compound	space group	system	method	remark	result	expt.
HfO₂	No. 14	iron diffusing interstitially, monoclinic, q=+3, unpaired electrons: 3	HSE	If the spin changes on the way, to 5 unpaired electrons, the barrier in r2SCAN could be as low as 3.09 eV; If the spin changes on the way, to 5 unpaired electrons, the barrier in HSE06 could be as low as 2.86 eV	migration barrier (in all three dimensions) 3.34 eV	-
R-3m Ti8C5(0001) on R-3m Bi2Se3(0001)	-	-	r2SCAN+rVV10 with HSE06 band edges	this method failed a lab check: a barrier's change between two metals on one substrate	hole barrier 1.09 eV	-
Ba₃MgSb₂O₉	No. 194	vacant magnesium site	r2SCAN with HSE06 band edges	-	zero phonon line (electron capture at charge -1) 3.71 eV; relaxation energy (electron capture at charge -1) 1.34 eV; mean phonon energy (electron capture at charge -1) 48 meV; lower bound on the Huang Rhys factor (electron capture at charge -1) 27.7; classical barrier to nonradiative capture (electron capture at charge -1) 1.05 eV; emission peak if radiative (electron capture at charge -1) 2.37 eV	-
Gd₄Si₂O₇S₃	No. 141	-	r²SCAN	-	electrons per atom (filled shells, O 2p) 5.0; band centre from the valence band top (filled shells, O 2p) -4.56 eV; electrons per atom (filled shells, S 3p) 4.8; band centre from the valence band top (filled shells, S 3p) -1.61 eV	-
InNbO4	C2/m	Ti on Nb's site	r2SCAN with HSE06 band edges	further charges may be stable	zero phonon line (electron capture at charge 0) 3.86 eV; relaxation energy (electron capture at charge 0) 1.28 eV; mean phonon energy (electron capture at charge 0) 59 meV; lower bound on the Huang Rhys factor (electron capture at charge 0) 21.8; classical barrier to nonradiative capture (electron capture at charge 0) 1.30 eV; emission peak if radiative (electron capture at charge 0) 2.58 eV	-
BaRhO₆Cl	No. 149	-	GGA-PBEsol	doubtful: two programs disagree under PBEsol	energy of formation -0.74 eV/atom	-
luzonite Ga₃AlAs₄	-	-	GW (G0W0 from r2SCAN)	-	calculated band gap 1.82 eV	Ga0.75Al0.25As (alloy, F-43m): band gap = 1.81 eV (film, 300 K, direct, reflectivity)
α-quartz SiO₂	No. 154	complex formed by carbon at the oxygen position and zirconium at the silicon position	r²SCAN	C_O–Zr_Si(-1) has rearranged away from the named sites	binding energy (positive if they attract) (C_O(-1) + Zr_Si(0) → C_O–Zr_Si(-1)) 0.49 eV	-